First-principles data

r2SCAN meta-GGA run on Ca2RhAs2 in No. 12 finished: unscreened Drude plasma frequency ħω_p = 2.29 eV, lowest bare plasma energy over all polarisations = 1.45 eV, lowest volume plasmon energy Ep = 15.01 eV, opaque-surface solar absorptance α_sol = 56 %, luminous transmittance of a 10 nm thick film = 42 %, spectral width of the hyperbolic regime = 0.00 eV
r2SCAN+rVV10 run on K2S3(010) covered by Au(111) finished: minimum interfacial distance = 2.66 Å, interface dipole = 2.91 eV
r2SCAN meta-GGA run on Sc3Pd4 in No. 148 finished: Sc–Pd nearest-neighbor distance = 2.74 Å, distance between nearest palladium atoms = 2.77 Å
optB88-vdW run on MoCuAl in No. 74 finished: electronic density of states near the Fermi level (within about 0.2 eV) = 0.470 states/eV per atom
r2SCAN+rVV10 run on C4H6CdClN2O4P in No. 2 finished: cadmium 4d occupation number per atom = 10, mean energy of the filled cadmium 4d states measured from the valence band edge = -6.15 eV, carbon 2p occupation number per atom = 2.8, mean energy of the filled carbon 2p states measured from the valence band edge = -5.19 eV, phosphorus 3p occupation number per atom = 1.3, mean energy of the filled phosphorus 3p states measured from the valence band edge = -5.46 eV
WC run on FeNiSe4 in P21/c finished: total magnetic moment per atom = 0.02 μB per atom
r2SCAN meta-GGA run on SrNi2Zn in No. 51 finished: rigidity modulus = 35 GPa, elastic modulus (E) = 88 GPa
r2SCAN meta-GGA run on GaSn3Sb4 in No. 221 finished: root mean square Fermi velocity = 11.12 10⁵ m/s, ωp (E ∥ a) = 7.62 eV, b-axis plasma frequency = 7.62 eV, plasma frequency ωp along c = 7.62 eV
r2SCAN meta-GGA run on Na3AgO2 in No. 72 finished: conduction-band Fröhlich electron–phonon coupling constant = 1.69, electron polaron binding energy = 88 meV, conduction-band polaron mass = 0.94 m0, αh = 2.07, hole polaron binding energy = 109 meV, hole-polaron mass m_pol = 1.4 m0
r2SCAN meta-GGA run on CaNiAl9 in P63/mmc finished: superconducting transition temperature for μ* = 0.10 = 0.29 K, superconducting transition temperature for μ* = 0.16 = 0.00 K
r2SCAN+rVV10 run on Mn7GeN2 in Fm-3m, (100) surface finished: surface energy γ = 1.36 J m⁻²
r2SCAN+rVV10 run on Tl2SrPuS4 in P2/m finished: average Bader volume of Tl = 30.7 Å3, average Bader volume of Sr = 18.4 Å3, average Bader volume of Pu = 19.3 Å3, average Bader volume of S = 30.0 Å3
r2SCAN meta-GGA run on lanthanum oxysulfate in No. 15 finished: single-crystal elastic constant C46 = -7.0 GPa
r2SCAN meta-GGA run on Ca3Al in Cmcm finished: (ρλ)_max (worst transport axis) = 63.3 ×10⁻¹⁶ Ω m², transport spin polarization Pt = -32 %
DFT (PBEsol) run on SrPdP6 in No. 12 finished: average volume per atom = 20.5 Å^3/atom
r2SCAN+rVV10 run on GaGeI in No. 63 finished: effective mass of electrons in the layer plane = 0.18 m0, density of states effective mass for electrons = 0.54 m0, CB effective density of states at 300 K = 1e+19 per cm³, energy difference between the first and second conduction bands = 0.00 eV, effective mass of holes = 0.16 m0, in-plane hole effective mass = 0.11 m0